DFT results

At the PET-OMat-S (machine-learned potential) level, TaPdAl (I4mm) (remark: without LO-TO splitting) shows a highest zone-center phonon of 327 cm-1.
At the BEEF-vdW level, AuS2Cl (C2221) (at the lattice parameters of AuS2Br) (remark: without LO-TO splitting) shows a highest zone-center phonon of 619 cm-1.
According to r2SCAN+rVV10, Ruddlesden–Popper Cs2SnI2Cl2 (I4/mmm) (remark: has imaginary modes; without LO-TO splitting) has a highest zone-center phonon of 112 cm-1.
At the PBEsol level, ordered AlAs0.75Sb0.25 (P3m1) (remark: without LO-TO splitting) shows a highest zone-center phonon of 373 cm-1.
At the PBEsol level, Y4BiSbS4 (P4/mmm) (remark: without LO-TO splitting) shows a highest zone-center phonon of 340 cm-1.
According to r2SCAN, CsCl-type RuAl (+1.5% (110) biaxial strain, out-of-plane dimension fixed) (remark: without LO-TO splitting) has a highest zone-center phonon of 314 cm-1.
At the r2SCAN level, MnIr2Al (Fm-3m) (on the lattice of MnCo2Al) (remark: without LO-TO splitting) shows a highest zone-center phonon of 439 cm-1.
According to LDA, ordered Mg0.25Cd0.75O (P-43m) (remark: without LO-TO splitting) has a highest zone-center phonon of 515 cm-1.